Calculated properties

[r²SCAN+D4] Ge2Se in Cmcm: interlayer slip barrier per unit area = 5.64 meV Å⁻², barrier height for layer gliding (at the higher-barrier gap where there are two) = 5.64 meV Å⁻²
[r²SCAN+D4] Bi2GeSe4 in R3m, No. 160: interlayer slip barrier per unit area = 2.57 meV Å⁻², barrier height for layer gliding (at the higher-barrier gap where there are two) = 2.57 meV Å⁻²
[r²SCAN+rVV10] boron monoselenide (BSe) in C2/m, No. 12: interlayer slip barrier per unit area = 1.09 meV Å⁻², barrier height for layer gliding (at the higher-barrier gap where there are two) = 1.09 meV Å⁻²
[r²SCAN+rVV10] P15S2 in P1, No. 1: interlayer slip barrier per unit area = 3.36 meV Å⁻²
[r²SCAN+D4] Ta2NbS6 in P-31m, No. 162: interlayer slip barrier per unit area = 2.04 meV Å⁻², barrier height for layer gliding (at the higher-barrier gap where there are two) = 2.04 meV Å⁻²
[optB86b-vdW] beta-gallium monoselenide in P63/mmc, No. 194: interlayer slip barrier per unit area = 1.34 meV Å⁻², barrier height for layer gliding (at the higher-barrier gap where there are two) = 1.34 meV Å⁻²
[r²SCAN+rVV10] CeBr2 in P63/mmc: interlayer slip barrier per unit area = 1.35 meV Å⁻²
[r²SCAN+rVV10] Bi3AuSe2 in P-3m1, No. 164: interlayer slip barrier per unit area = 2.73 meV Å⁻²
[r²SCAN+rVV10] MnGeI4 in C2/m, No. 12: interlayer slip barrier per unit area = 1.12 meV Å⁻², barrier height for layer gliding (at the higher-barrier gap where there are two) = 1.12 meV Å⁻²